Computed values

Q: What does r²SCAN+rVV10 give for C₁₅H₁₀ClNO (P1̄, no. 2)?
A: The elastic tensor component C11 is 25.6 GPa, the elastic tensor component C12 is 8.9 GPa, the elastic tensor component C13 is 5.0 GPa, the elastic tensor component C22 is 17.3 GPa, the elastic tensor component C23 is 7.5 GPa and the elastic tensor component C33 is 44.4 GPa.

Task: estimate the r2SCAN meta-GGA result for CuV₂S₄ (F4̄3m, no. 216).
Answer: incompressibility 102 GPa

Task: estimate the r²SCAN+rVV10 result for Cs2AgSbI6 (Fm-3m).
Answer: density of states effective mass for electrons 0.51 mₑ, effective density of states for electrons at room temperature 9.3e+18 cm⁻³, energy separation to the next conduction band 2.36 eV, valence-band hole effective mass 0.32 mₑ, mdh* 0.91 mₑ and hole effective density of states (Nv) at room temperature 2.2e+19 cm⁻³

Task: estimate the r²SCAN+U+rVV10 result for CuSO₄·3H₂O (Cc, no. 9).
Answer: copper site moment 0.77 μB

Task: estimate the PBEsol+DMFT result for LaRhSi₂ (Cmcm, no. 63) (ε_[010] = -1%, uniaxial).
Answer: largest long-lived d-shell local moment in the paramagnetic state 0.044 μB, max. d-shell μ_inst 1.153 μB and quasiparticle mass enhancement factor m*/mb 1.020

Q: What does r²SCAN+rVV10 give for C₁₂H₂₃Al₂NO (P1̄, no. 2)?
A: The 2p-projected electron count per C site in the occupied bands is 3.2, the barycentre of the filled part of the C 2p band referenced to the valence band edge Ev is -3.72 eV, the 2p-projected electron count per O site in the occupied bands is 4.2 and the barycentre of the filled part of the O 2p band referenced to the valence band edge Ev is -5.49 eV.

Q: What does r²SCAN + spin-orbit coupling give for CuGaI₂Br₂ (P1, no. 1)?
A: The SOC-induced split-off energy of the valence band is 0.20 eV, the spin-orbit-induced spin splitting in the valence band is 10 meV, the spin-splitting coefficient αVB is 0.13 eV Å, the spin splitting ΔCB is 13 meV and the conduction-band spin-splitting coefficient α is 0.29 eV Å.

Q: What does r2SCAN meta-GGA give for Ba₂Ni₂Ga (C2/c, no. 15)?
A: The 400–700 nm absorption cross section per volume of a sphere in water in the small-particle limit is 21 μm²/μm³ and the 700–1350 nm absorption cross section per volume of a sphere in water in the small-particle limit is 6.0 μm²/μm³.